Calculated properties

formula; space group; case; functional; result
MgIn2SnO6; P-3m1; lattice fixed to that of MgGa2SnO6; GW (G₀W₀@HSE06); "calculated minimum vertical band gap 3.099 eV; 50th-percentile optical transition energy 11.13 eV"
C18H12Br4; P-1; (001) biaxial strain, ε = +2.4%; r²SCAN+D3(BJ); calculated minimum vertical band gap 1.523 eV